Simulation summary

YScGeO5 [C2/c]
functional: r²SCAN
electric field gradient V_zz at Y: 19.1 ×10²¹ V/m²
EFG asymmetry (Y): 0.75
electric field gradient V_zz at Sc: -7.94 ×10²¹ V/m²
EFG asymmetry (Sc): 0.41
absolute value of eQV_zz/h at the scandium nucleus: 42.2 MHz
position of the highest-frequency peak in the scandium NQR spectrum: 8.89 MHz